DFT results

* K<sub>2</sub>ThIBr<sub>5</sub> [Cm]: r²SCAN+D3(BJ) average bond length from I to its 3 closest atoms 3.352 Å, average bond length from Br to its 3 closest atoms 3.136 Å